Computed values

r²SCAN gives Hf2ZrNiPd3As4 (Pm) an average Hf Bader charge of 1.70 e, an average Zr Bader charge of 1.73 e, an average Ni Bader charge of -0.17 e, an average Pd Bader charge of -0.47 e and an average As Bader charge of -0.88 e. r²SCAN predicts that the Zr3Ir/6H-SiC(000-1) metal-semiconductor junction has an interface energy of 0.71 J m-2. r²SCAN+U predicts that CaFe3Si4O12 (C2) has a conduction-band effective mass of 1.70 m0. r²SCAN predicts that a neutral Zr-on-Sc antisite defect (9-fold site) in Sc2Zr2BiAs (I4mm) (simulation box of 30 atoms) has a mean outward displacement of first-shell atoms from the defect site of 0.002 Å and a largest atomic shift in the host crystal of 0.044 Å. r²SCAN with HSE06 band edges gives N on Sb's site in IrSb2 (P21/c) (site 4e at 0.16 0.64 0.32, in the growth that favours it most) (remark: further charges may be stable) a formation energy with the Fermi level at midgap of 4.44 eV. r²SCAN predicts that La2GaSi (Amm2) has a La 5d PDOS at EF (states/eV/La atom) of 0.69, a La 4f PDOS at EF (states/eV/La atom) of 0.054, a Ga 4s PDOS at EF (states/eV/Ga atom) of 0.013, a Ga 4p PDOS at EF (states/eV/Ga atom) of 0.26 and a Si 3p PDOS at EF (states/eV/Si atom) of 0.10. r²SCAN+rVV10 gives a NaTl-type LiGa(111)/orthorhombic Ag2BaSnSe4(100) junction (remark: this method failed a lab check: work of separation) an ideal work of separation of 1.07 J m-2. r²SCAN with HSE06 band edges gives interstitial Mg in Rb4Mg3H10 (Cmce) (remark: further charges may be stable) a ZPL position for hole capture by a center of charge +1 of 3.00 eV, a reorganization energy for hole capture by the q = +1 defect of 2.04 eV, a mean phonon energy Eph for capture of a hole by the +1 charge state of 74 meV and a classical nonradiative hole-trapping barrier (defect charge +1 before capture) of 0.11 eV.